Simulation summary

[DD-r2SCANH] GaAl₂P₂Sb [I-4m2], +2% (001) biaxial strain: computed band gap = 1.69 eV
[r2SCAN+U+rVV10] Tl₃V₂Br₉ [P6₃/mmc]: E_form = -1.02 eV atom⁻¹